Crystal, Space group, Case, Method, Remark, Result
NaTa₃O₈, "Ibam, No. 72", "V(O) defect, 16k position, fractional coordinates 0.19, 0.36, 0.3, growth optimized for forming this defect", r2SCAN with HSE06 band edges, further charges may be stable, E_form at the VBM (q = +2) -6.35 eV
rutile GeO₂, "P4₂/mnm, No. 136", "Ga(Ge) defect, optimal growth conditions for forming the defect", r2SCAN with HSE06 band edges, further charges may be stable, E_form at the VBM (q = 0) 1.90 eV; E_form at the VBM (q = -1) 2.56 eV
TaRuAs, "F4̄3m, No. 216", "Se(As) defect, optimal growth conditions for forming the defect", r2SCAN with HSE06 band edges, -, E_form at the VBM (q = +1) 0.47 eV; E_form at the VBM (q = 0) 1.79 eV
Zn₂OS, "I4̄2d, No. 122", "Oᵢ defect, optimal growth conditions for forming the defect", r2SCAN with HSE06 band edges, -, E_form at the VBM (q = +2) 1.76 eV; E_form at the VBM (q = +1) 1.28 eV; E_form at the VBM (q = 0) 1.93 eV; E_form at the VBM (q = -1) 5.04 eV; E_form at the VBM (q = -2) 7.16 eV
Ba₂HfO₄, "I4/mmm, No. 139", "Hᵢ defect, optimal growth conditions for forming the defect", r2SCAN with HSE06 band edges, -, E_form at the VBM (q = +1) -1.59 eV; E_form at the VBM (q = -1) 4.88 eV
CaYCuTeSe2, Cmcm, "Mg on Cu's site, in the growth that favours it most", r2SCAN+rVV10 with HSE06 band edges, -, E_form at the VBM (q = +1) 0.41 eV; E_form at the VBM (q = 0) 1.83 eV
La₃AgSiSe₇, "P6₃, No. 173", "N(Se) defect, 6c position, (x, y, z) = (0.11, 0.59, 0.72), growth chemical potentials minimizing the defect's E_form", r2SCAN with HSE06 band edges, further charges may be stable, E_form at the VBM (q = +3) 2.95 eV; E_form at the VBM (q = +2) 3.09 eV; E_form at the VBM (q = +1) 2.80 eV; E_form at the VBM (q = -1) 3.48 eV
BaYCuTe₃, "Cmcm, No. 63", "K(Ba) defect, optimal growth conditions for forming the defect", r2SCAN+rVV10 with HSE06 band edges, -, E_form at the VBM (q = 0) 0.35 eV; E_form at the VBM (q = -1) 0.37 eV